SrAu3Ge (I4mm) by DFT-r2SCAN → interband ε2 (3 eV) 8.5, interband ε2 (5 eV) 4.6
orthorhombic GaAuCa (Imm2) by DFT-r2SCAN → interband ε2 (3 eV) 8.9, interband ε2 (5 eV) 5.8
orthorhombic Y3Sb2Se (Immm) by r2SCAN+rVV10 → interband ε2 (3 eV) 9.6, interband ε2 (5 eV) 8.8
trigonal PbAg2Cs3Br9 (P-3m1) by r2SCAN+rVV10 → interband ε2 (0.5 eV) 12, interband ε2 (0.75 eV) 7.0, interband ε2 (1 eV) 4.5, interband ε2 (1.25 eV) 2.9, interband ε2 (1.5 eV) 1.9, interband ε2 (2 eV) 1.0
cubic ZnRhSc4 (F-43m) by DFT-r2SCAN → interband ε2 (3 eV) 11, interband ε2 (5 eV) 6.1
monoclinic Ni3Cu2Se8 (C2/m) by DFT-r2SCAN → interband ε2 (0.5 eV) 66, interband ε2 (0.75 eV) 49, interband ε2 (1 eV) 39, interband ε2 (1.25 eV) 28, interband ε2 (1.5 eV) 23, interband ε2 (2 eV) 19
Sc4GeS2 (Cmcm) by DFT-r2SCAN → interband ε2 (0.5 eV) 53, interband ε2 (0.75 eV) 36, interband ε2 (1 eV) 22, interband ε2 (1.25 eV) 15, interband ε2 (1.5 eV) 13, interband ε2 (2 eV) 11
tetragonal Ni3Co (I4/mmm) by DFT-r2SCAN → interband ε2 (0.5 eV) 53, interband ε2 (0.75 eV) 54, interband ε2 (1 eV) 32, interband ε2 (1.25 eV) 28, interband ε2 (1.5 eV) 28, interband ε2 (2 eV) 25
hexagonal Al3VHf2 (P63/mmc) by DFT-r2SCAN → interband ε2 (3 eV) 16, interband ε2 (5 eV) 7.2
YZr3N4 (Pm-3m) by DFT-r2SCAN → interband ε2 (3 eV) 1.4, interband ε2 (5 eV) 5.2
tetragonal Al5ZnTi4 (P4/m) by DFT-r2SCAN → interband ε2 (3 eV) 13, interband ε2 (5 eV) 11
Ru3PtAl4 (R-3m) by DFT-r2SCAN → interband ε2 (3 eV) 11, interband ε2 (5 eV) 6.9